With rVV10, we obtain for N2Te3O2 [C2/c, #15] a lowest optical-branch frequency at the BZ center (negative for an imaginary mode) of 28.90 cm-1.